Ni7Cu2 in P-31m, no. 162 / DFT-PBEsol / net magnetic moment: 3.61 μB per formula unit
SrCa2SiO5 in P-4c2, no. 116 / DFT (r2SCAN) / net magnetic moment: 0.00 μB per formula unit
Cr3Fe in Pm-3n, no. 223 / DFT (r2SCAN) / net magnetic moment: 2.0 μB per formula unit
AgBi2Se3Cl in C2/m, no. 12 / r2SCAN+rVV10 / net magnetic moment: 0.00 μB per formula unit
BaBe2N2 in Pmc2_1, no. 26 / r2SCAN+rVV10 / net magnetic moment: 0.00 μB per formula unit
Ag2Sb2MnSe6 in C2/m / DFT (r2SCAN) (remark: another spin order may be lower) / net magnetic moment: 4.20 μB per formula unit
Sc10Ge3Sb3 in P-62m, no. 189 / DFT (r2SCAN) / net magnetic moment: 0.00 μB per formula unit
PdCu3Zn4 in I4/mmm, no. 139 / DFT (r2SCAN) / net magnetic moment: 0.00 μB per formula unit